First-principles data

[r²SCAN] KEuSiS₄ (P2₁, #4): heat capacity at constant volume (50 K) = 52.5 J/(mol K), heat capacity at constant volume (100 K) = 100.1 J/(mol K), heat capacity at constant volume (200 K) = 140.7 J/(mol K), heat capacity at constant volume (298 K) = 156.1 J/(mol K), heat capacity at constant volume (600 K) = 169.4 J/(mol K), heat capacity at constant volume (1000 K) = 172.9 J/(mol K)
[r²SCAN] VO₂F (Cc, #9): heat capacity at constant volume (50 K) = 9.6 J/(mol K), heat capacity at constant volume (100 K) = 30.0 J/(mol K), heat capacity at constant volume (200 K) = 59.2 J/(mol K), heat capacity at constant volume (298 K) = 73.6 J/(mol K), heat capacity at constant volume (600 K) = 90.8 J/(mol K), heat capacity at constant volume (1000 K) = 96.0 J/(mol K)